formula & symmetry & theory & result \\
\hline
monoclinic lithium metaniobate (LiNbO3) & #12 & MACE-MPA-0 (machine-learned potential) & volume of the conventional unit cell 253.3 Å³; number of atoms in the cell 20 \\
tetragonal Ir4RhAl5 & #123 & r2SCAN & volume of the conventional unit cell (10 atoms) 133.7 Å³ \\
Sr2Ti2As2OF2 & I4/mmm & r2SCAN & volume of the conventional unit cell 319.7 Å³; number of atoms in the cell 18 \\
cubic ordered Nb3Al0.5Ga0.5 & #200 & r2SCAN & volume of the conventional unit cell 138.3 Å³; number of atoms in the cell 8 \\
rhombohedral SnSi3 & #160 & PET-OMAD-S (machine-learned potential) & volume of the conventional unit cell (hexagonal axes) 558.8 Å³; number of formula units Z 6; volume per atom 23.28 Å³ \\
MgAgCu2 & I4/mmm & TPSS & volume of the conventional unit cell 116.3 Å³; number of atoms in the cell 8 \\
thortveitite-type cadmium diarsenate & - & PBEsol & volume of the conventional unit cell (22 atoms) 305.3 Å³ \\
tetragonal ThReSi3 & #107 & r2SCAN+rVV10 & volume of the conventional unit cell (Z = 2) 182.7 Å³ \\